DFT results

Within r²SCAN, ordered UAs₀.₅P₀.₅ (R3̄m) (remark: the crystal is unstable) is found to have an energy liberated by reaction with solid H2O of 1.91 eV per molecule.
SeSiU (I4/mmm) was studied in r²SCAN (remark: the crystal is unstable), where its energy liberated by reaction with solid H2O equals 3.70 eV per molecule.
tetragonal SrZrO3 (I4/mcm) was studied in r²SCAN (remark: the crystal is unstable), where its energy liberated by reaction with solid H2O equals 0.10 eV per molecule.
NSeU (Cmce) was studied in r²SCAN (remark: the crystal is unstable), where its energy liberated by reaction with solid H2O equals 1.36 eV per molecule.